Computed values

Within r²SCAN, the (041) surface of Tm3Ru2Ge3 (space group Cmcm) is found to have a surface energy of 1.3 J m-2. A (10-12)-oriented surface of strontium gold arsenide SrAuAs (space group P6₃/mmc, No. 194) was studied in r²SCAN, where its surface energy equals 0.7 J m-2. A (10-10)-oriented surface of intermetallic LaNiIn (space group P-62m, No. 189) (outermost layer La, subsurface Ni) was studied in r²SCAN, where its surface energy equals 1.1 J m-2. Within r²SCAN+rVV10, the (001) surface of Mg7Au2In (space group P4/mmm) is found to have a surface energy of 0.8 J m-2.